Within r2SCAN with independent particles and HSE06's gap, at long wavelengths, La3Al5O12 in Ia-3d (gap: HSE06, wavelength: 589, thickness: 500) is found to have an index of refraction n(λ → ∞) at the independent-particle level of 1.84 and an independent-particle birefringence Δn in the long-wavelength limit of 0.000.